First-principles data

r2SCAN meta-GGA run on CoNi intermetallic (Pmma, no. 51), partner: Cu(111) finished: W_adh with Cu(111) (DFT, r²SCAN) = 3.49 J/m^2, wetting ratio with the copper (111) surface calculated using the r²SCAN meta-GGA = 1.11, r2SCAN interface energy with Cu(111) = 0.38 J/m^2